Simulation summary

## SrCu2O3 [Cmmm], F substituting for O (3-fold site), 16.7% F
DFT-LDA results
DOS within ~0.4 eV of EF: 0.320 states/eV per atom

## Y₄SiAsS₂ [P2/m], substitutional Ge on the Si site, substituted fraction x = 1/4
DFT-LDA results
remark: doubtful
DOS within ~0.4 eV of EF: 0.237 states/eV per atom

## Zr₂As [P4/nmm]
r2SCAN meta-GGA results
DOS within ~0.4 eV of EF: 0.560 states/eV per atom

## HfTaSnSe₆ [P3m1], substitutional Al on the Sn site, substituted fraction x = 1/4
r2SCAN+D3(BJ) results
DOS within ~0.4 eV of EF: 0.304 states/eV per atom

## BaYIn₂ [P4/mmm], neutral Y-on-In antisite, 32 atoms per supercell
HISS results
DOS within ~0.4 eV of EF: 0.573 states/eV per atom

## Rh₅Ga₂Ge [Pbam]
HSEsol results
DOS within ~0.4 eV of EF: 0.367 states/eV per atom

## Pd₃Au [I4/mmm], neutral Pd vacancy (site 1 of 2), 32 atoms per supercell
r2SCAN meta-GGA results
DOS within ~0.4 eV of EF: 1.302 states/eV per atom

## Ir₂RhGa₆ [P3̄m1], neutral Ir vacancy, 36 atoms per supercell
DFT (PBEsol) results
DOS within ~0.4 eV of EF: 0.428 states/eV per atom

## Zn2GePbAs4 [Fmm2]
DFT-LDA results
DOS within ~0.4 eV of EF: 0.127 states/eV per atom

## Ca₂MgCu₄ [I4/mcm]
DFT-LDA results
DOS within ~0.4 eV of EF: 0.474 states/eV per atom

## Nb₂WMoSe₈ [P6̄m2], neutral W-on-Se antisite (site 3 of 4), 36 atoms per supercell
rev-vdW-DF2 results
DOS within ~0.4 eV of EF: 0.342 states/eV per atom

## L12 AuCu₃ [Pm3̄m], substitutional As on the Cu site, substituted fraction x = 1/24
DFT (PBEsol) results
DOS within ~0.4 eV of EF: 0.316 states/eV per atom

## MgGa12 [Im-3], neutral H interstitial, 26-atom cell
OFR2 results
DOS within ~0.4 eV of EF: 0.370 states/eV per atom

## CaC2-type yttrium dicarbide, substitutional Br on the C site, substituted fraction x = 1/16
DFT-LDA results
DOS within ~0.4 eV of EF: 0.261 states/eV per atom

## Cd2Sn4Se5Te [P3m1]
SCAN results
DOS within ~0.4 eV of EF: 0.084 states/eV per atom

## CoNi7B4 [Amm2], +2% uniaxial strain along [001], other dimensions held
SOGGA results
DOS within ~0.4 eV of EF: 0.744 states/eV per atom
DOS spin polarization near EF: -7.82 %
maximum atom-resolved spin moment: 0.542 μ_B

## CeNiAlSi₃ [Cmcm]
DFT (PBEsol) results
remark: doubtful: the average over energy may be far from the value at the Fermi level itself, and can even change the other way
DOS within ~0.4 eV of EF: 0.862 states/eV per atom

## MgLa₂YCo [P4/mmm], neutral Co-on-La antisite, 30 atoms per supercell
DFT (PBEsol) results
DOS within ~0.4 eV of EF: 1.163 states/eV per atom
DOS spin polarization near EF: -5.66 %
net spin magnetization integrated over the cell: 0.635 μ_B
maximum atom-resolved spin moment: 1.399 μ_B

## BaIr₂BP [I4mm], substitutional Al on the B site, substituted fraction x = 1/5
DFT (PBEsol) results
DOS within ~0.4 eV of EF: 0.286 states/eV per atom

## C14 ZrMn2 [P63/mmc], no spin
rev-vdW-DF2 results
DOS within ~0.4 eV of EF: 1.423 states/eV per atom
total energy relative to the ferromagnetically initialized calculation: 2.99 meV per Mn atom

## Ti4CoCu8Al3 [P4/mmm], at 4 GPa
optB88-vdW results
DOS within ~0.4 eV of EF: 0.758 states/eV per atom
DOS spin polarization near EF: -10.36 %
maximum atom-resolved spin moment: 1.217 μ_B

## Pt₂Cu [C2/m], substitutional Zn on the Cu site (next to 2 Cu and 10 Pt), 8.33% Zn doping
HSE12 results
DOS within ~0.4 eV of EF: 0.472 states/eV per atom

## LaFeSi₃ [Fmm2]
HSE06 hybrid DFT results
DOS within ~0.4 eV of EF: 0.318 states/eV per atom

## Sn3Ge4 [R-3m]
DFT (PBEsol) results
DOS within ~0.4 eV of EF: 0.085 states/eV per atom
Voigt–Reuss–Hill shear modulus: 30.75 GPa
Young's modulus E in the Hill approximation: 77.46 GPa
C11: 98.23 GPa
C12: 34.31 GPa
C13: 28.08 GPa

## Ba₄ZnIn₂ [I4/mmm], substitutional Mg on the Zn site, substituted fraction x = 1/4
r2SCAN+SOC results
DOS within ~0.4 eV of EF: 0.897 states/eV per atom

## La₃PSe₂ [C2/m]
r2SCAN meta-GGA results
DOS within ~0.4 eV of EF: 0.468 states/eV per atom

## copper germanium sulfide [P31m]
DFT (PBEsol) results
DOS within ~0.4 eV of EF: 0.417 states/eV per atom
total energy with respect to the Cmc21 structure: 83.21 meV per atom

## BaAg10Zn2 [P-1], neutral Ag vacancy (site 5 of 6), 26-atom cell
r2SCAN meta-GGA results
DOS within ~0.4 eV of EF: 0.319 states/eV per atom

## Ir₂HgO₆ [P3̄1m], neutral Hg-on-Ir antisite, 27 atoms per supercell
DFT (PBEsol) results
DOS within ~0.4 eV of EF: 0.698 states/eV per atom
net spin magnetization integrated over the cell: 0.001 μ_B
maximum atom-resolved spin moment: 0.000 μ_B

## Ru₂Co₃NiAl₆ [Pmmm], neutral Al-on-Co antisite (site 1 of 2), 24 atoms per supercell
HSE06 hybrid DFT results
DOS within ~0.4 eV of EF: 0.194 states/eV per atom
DOS spin polarization near EF: 12.07 %
net spin magnetization integrated over the cell: 3.85 μ_B
maximum atom-resolved spin moment: 1.457 μ_B

## Ti₂Ta₂CoAl₇ [Imm2], (001) biaxial strain, ε∥ = -1.5%, ε⊥ = 0
r2SCAN meta-GGA results
DOS within ~0.4 eV of EF: 0.474 states/eV per atom
DOS spin polarization near EF: -6.49 %
maximum atom-resolved spin moment: 1.264 μ_B

## BaAgCdGe₂ [F222]
DFT (PBEsol) results
remark: doubtful: it relaxed to a cell whose proportions differ from the given one's by over 8%
DOS within ~0.4 eV of EF: 0.271 states/eV per atom